DFT results

| Compound | Space group | observed | Method | Result |
|---|---|---|---|---|
| ScZrRuGa | P4mm, #99 | - | DFT (r2SCAN) | stiffness matrix element C11 228 GPa; stiffness matrix element C12 73.3 GPa; stiffness matrix element C13 102 GPa; stiffness matrix element C33 153 GPa; stiffness matrix element C44 76.7 GPa; stiffness matrix element C66 71.6 GPa |
| As2O3 | P21 | As2O3 (phase not stated): band gap = 4.0 eV | evGW0 | calculated band-gap energy 5.88 eV |
| Pd3SbP | P21/c, #14 | - | DFT (r2SCAN) | ρλ along the worst axis 35.9 ×10⁻¹⁶ Ω m² |
| PbGaSbO4 | P42/m, #84 | - | DFT (r2SCAN) | bulk modulus K 77 GPa |